DFT results

formula, space group, system, theory, result
UTc₂Cu, #123, -, r²SCAN, unscreened free-carrier plasma energy ħω_p 6.03 eV; lowest principal unscreened plasma frequency 5.32 eV; energy of the lowest-lying plasmon 14.86 eV; −ε_1/ε_2 at 633 nm 0.10; total solar absorptance of an opaque surface 33 %; visible light transmittance of a 10 nm film 12 %
Gd₂GeCl₂, #164, -, r2SCAN with spin–orbit coupling, orbital contribution to the Gd magnetic moment with spins oriented along the a axis 0.010 Bohr magnetons
YPt3Al9, R32, -, r²SCAN, rigidity modulus 82.2 GPa; modulus of elasticity in tension 203 GPa; lateral contraction ratio ν 0.23; D_calc 6.69 g/cc; B 128 GPa; A^U 0.07
K₂S₅, #19, valence-band holes, HSE06 with spin–orbit coupling, Seebeck coefficient at 900 K and a carrier concentration of 1e+18 cm⁻³ 760 μV K⁻¹; Seebeck coefficient at 900 K and a carrier concentration of 1e+19 cm⁻³ 562 μV K⁻¹; Seebeck coefficient at 900 K and a carrier concentration of 1e+20 cm⁻³ 364 μV K⁻¹; Seebeck coefficient at 900 K and a carrier concentration of 1e+21 cm⁻³ 170 μV K⁻¹